First-principles data

tetragonal Mg₂CdZnS₄ (I4̄2m)
functional: r²SCAN
conventional cell volume: 358.4 Å³
number of atoms in the cell: 16

Ti3Si3N8 (P-6)
functional: GGA-PBE
conventional cell volume (Z = 1): 172.6 Å³

MnCoGa (I4mm)
functional: GGA-PBEsol
conventional cell volume: 72.50 Å³
number of atoms in the cell: 6

orthorhombic Ga₃PAsSb (C222)
functional: GGA-PBEsol
conventional cell volume (24 atoms): 566.0 Å³

cubic Laves phase LaPt₂
functional: HSE06+D3
conventional cell volume (24 atoms): 452.2 Å³
volume per atom: 18.84 Å³

SiGe (I212121)
functional: r²SCAN
conventional cell volume: 341.8 Å³
number of formula units Z: 8
volume per atom: 21.36 Å³

tetragonal potassium perrhenate (KReO₄) (I4₁/a)
functional: r²SCAN
conventional cell volume: 405.8 Å³
number of formula units Z: 4

triclinic LaCo₂AlO₅ (P1̄)
functional: r2SCAN+U
conventional cell volume: 570.8 Å³
number of formula units Z: 6

orthorhombic Ir₃PtAl₄ (Pmmm)
functional: GGA-PBEsol
conventional cell volume: 109.1 Å³
number of formula units Z: 1

tetragonal MgAg₂SiTe₄ (I4̄2m)
functional: GGA-PBEsol
conventional cell volume (16 atoms): 486.7 Å³

hexagonal LaHg₂ (P6/mmm)
functional: GGA-PBEsol
conventional cell volume (3 atoms): 75.90 Å³
volume per atom: 25.30 Å³

trigonal Al₂PAs (P3m1)
functional: GGA-PBE
conventional cell volume: 88.85 Å³
number of formula units Z: 1
volume per atom: 22.21 Å³